[r2SCAN] Mg2ZnN2 (space group I4/mmm): unit cell volume = 118.7 Å³, number of atoms in the cell = 10, volume per atom = 11.87 Å³
[SevenNet-l3i5 (machine-learned potential)] GeSi3 (space group No. 160): conventional cell volume (hexagonal axes) = 254.1 Å³, number of formula units Z = 3, volume per atom = 21.18 Å³
[PBEsol] RbKSrCr2O8 (space group No. 160): cell volume V (hexagonal axes, 39 atoms) = 595.1 Å³, volume per atom = 15.26 Å³
[SevenNet-0 (machine-learned potential)] lead cadmium tin selenide Pb3CdSn2Se6 (space group No. 65): unit cell volume (Z = 2) = 678.6 Å³
[LDA] In3AlAsSb3 (space group No. 160): volume of the conventional unit cell (hexagonal axes, 24 atoms) = 739.5 Å³, volume per atom = 30.81 Å³
[LDA] scandium nickel silicide ScNi2Si2 (space group No. 139): unit cell volume = 132.5 Å³, number of formula units Z = 2
[r2SCAN] CaZrAsN (space group R-3m): unit cell volume (hexagonal axes) = 421.2 Å³, number of formula units Z = 6, volume per atom = 17.55 Å³
[PBE+D3(BJ)] barium selenide BaSe2 (space group No. 139): conventional cell volume = 191.6 Å³, number of formula units Z = 2
[LDA] rhombohedral CsGeCl3: cell volume V (hexagonal axes, Z = 3) = 409.2 Å³
[MACE-MPA-0 (machine-learned potential)] Rb2K3AgO2Te (space group No. 25): unit cell volume = 292.3 Å³, number of atoms in the cell = 9
[LDA] ThPdSn intermetallic (space group No. 216): unit cell volume (12 atoms) = 296.0 Å³
[MACE-MPA-0 (machine-learned potential)] In4SiO8 (space group No. 12): volume of the conventional unit cell (Z = 2) = 354.7 Å³
[r2SCAN+D3(BJ)] SiTe2 (space group No. 14): unit cell volume = 404.3 Å³, number of atoms in the cell = 12
[r2SCAN] scandium indium aluminum nitride ScIn2AlN4 (space group No. 82): unit cell volume = 221.9 Å³, number of atoms in the cell = 16
[r2SCAN+D4] silver platinum iodide Ag2PtI6 (space group No. 162): unit cell volume (9 atoms) = 317.0 Å³
[r2SCAN] Mn2RhIr9 (space group P4/mmm): unit cell volume (Z = 1) = 167.6 Å³, volume per atom = 13.97 Å³
[HSE06] strontium zinc lead telluride SrZn2PbTe4 (space group No. 10): unit cell volume (8 atoms) = 236.9 Å³, volume per atom = 29.62 Å³
[SevenNet-0 (machine-learned potential)] platinum palladium nickel germanide PtPdNi2Ge4 (space group No. 6): cell volume = 120.9 Å³, number of formula units Z = 1
[revPBE] GaInN2 (space group R-3m): cell volume (hexagonal axes) = 138.2 Å³, number of atoms in the cell = 12
[r2SCAN] Au5InSi (space group P4/mmm): unit cell volume = 126.9 Å³, number of atoms in the cell = 7
[PET-MAD-S 1.6 (machine-learned potential)] zinc-blende InSb (space group F-43m): unit cell volume = 279.7 Å³, number of formula units Z = 4
[PBEsol] Zr3Ta3Al2 (space group R32): conventional cell volume (hexagonal axes) = 448.5 Å³, number of atoms in the cell = 24, volume per atom = 18.69 Å³
[PET-OMat-S (machine-learned potential)] Nb4CrMn3 intermetallic (space group No. 123): unit cell volume = 116.9 Å³, number of atoms in the cell = 8
[rMS-RPBEl] zirconium ruthenium selenide Zr6RuSe2 (space group No. 189): conventional cell volume (9 atoms) = 179.2 Å³